crystal	space group	case	theory	remark	result
Sr3CaS4	P4/mmm	-	ωB97X	-	calculated band gap E_g 8.13 eV
LaRh2Al10	Cmcm	-	r²SCAN	-	shortest Rh–Al bond length 2.59 angstrom; d_NN(Al–Al) 2.64 angstrom; shortest La–Al bond length 3.21 angstrom
CuFeAsO6	C2/c	at 600 K	r²SCAN+U	-	frequency at which the normalised accumulated lattice thermal conductivity reaches 50% 90 cm^-1; frequency at which the normalised accumulated lattice thermal conductivity reaches 90% 275 cm^-1
MgSnSi2O6	C2/c	-	HSE06	-	calculated widest DOS gap near the Fermi level E_F 4.248 eV; calculated energy gap between occupied and unoccupied states 4.248 eV
ScSbO4	Cmmm	-	r²SCAN	-	average sound velocity v_m 4.67 km s⁻¹; longitudinal sound velocity along the fastest direction 9.46 km s⁻¹; minimum sound velocity over all directions 2.72 km s⁻¹; characteristic acoustic impedance of the polycrystalline material 41.9 MRayl; minimum lattice thermal conductivity at 300 K (Cahill model) 1.35 W/m·K
CsRb3K2I6	C2/m	-	HSE06	-	calculated minimum vertical gap between the valence and conduction bands 4.92 eV; calculated E_g^SOC 4.58 eV; calculated minimum direct band gap with spin-orbit coupling 4.58 eV
CsMn2F6	Imma	-	r²SCAN+U	-	net magnetization 0.70 T
A15 Nb3Si	Pm-3n	-	r²SCAN	-	(1/ρ)(dρ/dT) at 300 K 0.36 % per K; volume resistivity at 77 K 17 μΩ-cm; 8 nm wire resistivity at 300 K along the best of three axes 120 μΩ-cm; current-weighted electron mean free path at 300 K 0.92 nm; transport relaxation time τ_tr (Drude model, 300 K) 2.6 fs; electronic part of the thermal conductivity at 300 K derived from the electrical resistivity via the W–F law 6.5 W/m·K
NiIr2Pt	I-4m2	-	r²SCAN + SOC	-	MAE/V 2.57 MJ/m³; magnetic anisotropy energy (MAE) 0.87 meV per magnetic atom; anisotropy field 29 T; magnetic hardness parameter κ 8.02; upper limit of the energy product 10 kJ/m³; magnetic polarization J (spin only) 0.22 T
Cd3SbI3	Pm	-	MS-PBEl	-	calculated E_g (direct) 0.989 eV
V6MoFe	P4/mmm	+0.8% biaxial strain in the (001) plane	PET-OMat-S (machine-learned potential)	-	V/N 13.3 Å³/atom
Ti6O	P-31m	+1% uniaxial strain along [11-20]	GFN1-xTB (tight binding)	-	lowest q = 0 optical phonon frequency ν_opt (minus sign if imaginary) 158.1 cm^-1
cesium nitrite (CsNO2)	P3_121	Ca on the Cs site (CaCs)	r²SCAN with HSE06 band edges	-	unpaired electron number in the q = +1 state 0.00; unpaired electron number in the q = 0 state 1; unpaired electron number in the q = -1 state 0.00
C18H18Br2N2O2	P-1	at 2 GPa	HSE06+D3(BJ)	-	lowest q = 0 optical phonon frequency ν_opt (minus sign if imaginary) 52.12 cm^-1
Sc5Se8	C2/m	-	r²SCAN+rVV10	-	electronic DOS at the Fermi energy 0.36 per eV per atom
K5PuO6	C2/m	-	r²SCAN	-	hole mass 8° off the a-axis 8.8 m0; hole mass along the b-axis 9.1 m0; hole effective mass at 8 degrees from the direction perpendicular to the ab plane 26 m0
Ag2Zn5	R-3m	-	r²SCAN	-	⟨V_Bader⟩(Ag) 17.2 Å³; ⟨V_Bader⟩(Zn) 14.2 Å³
CuNiSbS3	P212121	F on S's site, site 4a at 0.21 0.13 0.91	r²SCAN with HSE06 band edges	-	unpaired electron number in the q = +1 state 0.00; unpaired electron number in the q = 0 state 1; unpaired electron number in the q = -1 state 0.00
I-43d Sc4C3(100) on P4/mmm K2PtCl4(001)	-	-	r²SCAN+rVV10 with HSE06 band edges	-	valence band step from K2PtCl4 to Sc4C3 2.95 eV; conduction band step from K2PtCl4 to Sc4C3 0.848 eV
BaAg2Au	R-3m	-	r²SCAN	-	bare intraband plasma frequency ħω_p 4.61 eV; minimum Drude plasma frequency over polarization directions 3.05 eV; first (lowest) plasmon energy 7.04 eV; plasmonic figure of merit −ε′/ε″ at 633 nm 0.88; percentage of solar radiation absorbed by an opaque slab 39 %; T_lum (film thickness 10 nm) 52 %
Li8CoO6	P6_3cm	-	r²SCAN+U and HSE06	signs depend on the cell's orientation	piezoelectric strain coefficient d15 -0.8 pC/N; piezoelectric strain coefficient d31 -0.7 pC/N; piezoelectric strain coefficient d33 -0.1 pC/N
GaBiS2	R-3m	-	MACE-MPA-0 (machine-learned potential)	-	bulk modulus 43 GPa
Ca2LaRuO6	P21/c	-	r²SCAN shifted to the HSE06 gap	-	refractive index in the long-wavelength limit 2.21; high-frequency dielectric constant 4.90; index of refraction at 589 nm 2.34; zero-frequency electronic birefringence Δn(0) 0.053; refractive-index anisotropy at 589 nm 0.083; constringence 10
YRh2Si	Cmcm	-	r²SCAN	-	bandwidth of hyperbolic dispersion 0.00 eV; average interband ε₂ between 800 and 2500 nm 32
α-quartz silicon dioxide	P3_221	As on the Si site adjacent to the Si vacancy (AsSi–VSi)	r²SCAN	As_Si–v_Si(-1) has rearranged away from the named sites; the host may rearrange around As_Si–v_Si(-1)	metastable (2-/-) double acceptor level above the valence band 4.09 eV
CsN2	Immm	(211) slab	r²SCAN	-	workfunction 1.82 eV
La2Ni2In	Pbam	dilute Si dopant	r²SCAN	it replaces Ni	solution energy at the solubility limit 0.60 eV; ΔV 8.5 Å³ per solute atom
Sr3PaO6	R-3	-	r²SCAN	-	ΔH_f -3.21 eV atom⁻¹
ReAg8	I4/mmm	-	r²SCAN	-	lowest q = 0 optical phonon frequency ν_opt (minus sign if imaginary) 87.04 cm^-1
a-Ge6P11Te83	-	-	r²SCAN+rVV10	a learned potential made the glass	material density 5.459 g/cm3; Young's modulus E 20.563 GPa; average atomic coordination 2.396; bond length averaged over all bonds 2.724 angstrom; formation energy 0.126 eV atom⁻¹
calcium metagermanate wollastonite	-	antisite Ge on the Ca sublattice (GeCa), site 2i at 0.26 0.43 0.71	r²SCAN with HSE06 band edges	further charges may be stable	E_ZPL (hole capture, initial charge +1) 2.90 eV; mean phonon energy of the q → q + 1 hole-capture transition with q = +1 52 meV
TlSr4Al2O9	I4/mmm	-	r²SCAN	-	magnetic moment per atom 0.03 Bohr magnetons per atom